- Ba2PdH4 (I4/mmm): r²SCAN formation energy -0.5 eV/atom